Simulation summary

Formula & Space group & System & Theory & Remark & Result \\
\hline
GaZn2SrSi & Imm2 & - & DFT-r2SCAN & - & magnitude of C_Q(Ga) 24.1 MHz; highest Ga NQR frequency 12.2 MHz; main component V_zz of the EFG tensor at Si 1.11 ×10²¹ V/m²; electric field gradient asymmetry η at the silicon nucleus 0.21 \\
Sn6Fe6Gd & Cmcm & - & DFT-HSE06 & - & computed energy band gap 0.00 eV \\
perovskite SrHfS3 & Pnma & neutral Hf vacancy, Hf-rich & DFT-r2SCAN & - & change in net magnetisation 0.0 μB \\
gillespite-type CrCaSi4O10 & - & (001)-oriented surface, outermost layer half a plane of Ca, subsurface CrO4 & r2SCAN+U & - & site-projected magnetic moment of the outermost Cr atoms 2.98 μB \\
KNiCl3 (potassium nickel trichloride) & C2/m & - & DFT-HSE06 & doubtful: the run may have ended in a false, metastable or unconverged electronic or spin state & computed energy band gap 0.98 eV \\
HgCs2SiTe4 & I-42m & - & r2SCAN+rVV10 shifted to the HSE06 gap & - & n(0) 2.54; high-frequency dielectric constant ε_∞ 6.46; 589 nm refractive index 2.98; Δn(λ → ∞) 0.299; refractive-index anisotropy at 589 nm 0.242; E_onset (direct absorption, α = 1/μm) 2.10 eV \\
CrMg3O6 & R3 & in the Mg3MoO6 lattice & MACE-MPA-0 (machine-learned potential) & - & elastic stiffness coefficient c44 29.98 GPa; isotropic Poisson ratio (VRH) 0.330; longitudinal sound velocity v_l (polycrystalline) 6.777 km/s; polycrystalline transverse sound velocity 3.411 km/s; Debye temperature from elastic constants 512.6 K \\
PbPd7P2 & I4/mmm & -1.2% biaxial strain parallel to (001) & rSCAN & doubtful & D(E) averaged from about 0.2 eV below to about 0.2 eV above E_F 0.405 states/eV per atom \\
mu-Fe6Ta7 & - & - & r2SCAN+DMFT at 600 K with a fixed double counting & - & minimum of the magnetic-ion character at the VBM and at the CBM (DMFT, 0 if gapless or if the gap is set by a wide band) 0.00 %; DMFT lasting moment m averaged over the Fe sites 0.71 μB \\
Sc2Rh3Ga9 & C2/c & (010) surface & DFT-r2SCAN & - & work function φ 3.84 eV \\
C20H24N6NiO4 & P-1 & - & r2SCAN+rVV10 & - & Pugh ratio (K/G) 2.94; longitudinal sound velocity 3.57 km/s; speed of sound (transverse waves) 1.73 km/s; average speed of sound 1.94 km/s; Debye temperature T_D 279 K; minimum phonon thermal conductivity 0.91 W/m-K \\
Mn2Rh & Pnma & - & DFT-r2SCAN & - & free-carrier plasma frequency 3.16 eV; root mean square (RMS) electron velocity on the Fermi surface 3.71 ×10⁵ m/s; ρ·λ 19.4 ×10⁻¹⁶ Ω m²; smallest principal plasma frequency 2.63 eV; largest principal value of ω_p 3.98 eV; ρ × λ (best axis) 11.7 ×10⁻¹⁶ Ω m² \\
MoAl7Ag8O16 & P-3m1 & - & DFT-r2SCAN & - & magnetic moment 0.00 μ_B/atom \\
Sn6FeY2 & Cmmm & - & DFT-r2SCAN & metallic, and in good metals electrons carry most of the heat & Pugh ratio (K/G) 1.59; longitudinal sound velocity 4.12 km/s; speed of sound (transverse waves) 2.41 km/s; average speed of sound 2.67 km/s; Debye temperature T_D 272 K; minimum phonon thermal conductivity 0.58 W/m-K \\
LaRhP & I41md & - & DFT-r2SCAN & - & r2SCAN square-wire resistivity ρ (w = 8 nm, T = 300 K, any SOC correction included) 77.6 μΩ·cm; τ_Drude (300 K, r2SCAN, SOC-corrected where applicable) 6.6 fs; electrical resistivity due to phonon scattering at 77 K in the Ziman approximation, using r2SCAN with any correction for spin-orbit interaction 12.24 μΩ·cm; r2SCAN plasma energy including any spin-orbit correction 3.22 eV; temperature coefficient of the phonon-limited resistivity at 300 K (r2SCAN, with any spin-orbit correction) 0.359 % per K; maximum-to-minimum directional resistivity ratio from r2SCAN with any spin-orbit coupling correction 1.37 \\
spinel magnesium scandium selenide & - & Mg self-interstitial (Mg_i) & r2SCAN with HSE06 band edges & further charges may be stable & (2+/+) level relative to the valence band maximum 1.90 eV; (2+/+) level's depth below the conduction band minimum 0.13 eV; (+/0) level relative to the valence band maximum 2.00 eV; (+/0) level's depth below the conduction band minimum 0.03 eV \\
NiBa2TeO6 & R-3m & (10-14)-oriented surface, outermost layer half a plane of Ba, subsurface O, from the bulk band edges & r2SCAN+U & - & VBM depth below vacuum 4.73 eV \\
ordered Ge0.25Si0.75 & P3m1 & at a pressure of 4 GPa & DFT-HSE06 & - & computed energy band gap 0.88 eV \\
La6BiO12 & R-3 & - & DFT-r2SCAN & - & formation energy -3.12 eV atom⁻¹ \\
UCr3Na3Se8 & R-3m & - & DFT-r2SCAN & - & Cr atomic magnetic moment μ(Cr) 3.03 μB; U atomic magnetic moment μ(U) 1.90 μB \\
Rh4LuB4 & I4_1/acd & - & DFT-r2SCAN & - & 2p orbital population per B atom (occupied states) 2.4; B 2p-band center vs. E_F (occupied states) -5.05 eV \\
a-O60Sr20Ti20 & - & substitutional Ba on the Sr site (Ba_Sr), site-averaged, E_F at the VBM, referenced to bcc Ba and fcc Sr & DFT-r2SCAN & the same calculation in HSE06 failed its lab check; a learned potential made the glass & ΔH_f of the defect, charge state +1 0.26 eV; ΔH_f of the defect, charge state 0 0.36 eV; ΔH_f of the defect, charge state -1 3.76 eV \\
CdSbBr & P2_1/m & - & optB88-vdW & - & formation energy -0.59 eV atom⁻¹ \\
TiO2 (101) (I4_1/amd)/InAs (110) & - & - & r2SCAN+rVV10 with HSE06 band edges & - & VBO (TiO2 − InAs) -3.04 eV; CBO (TiO2 − InAs) 0.26 eV \\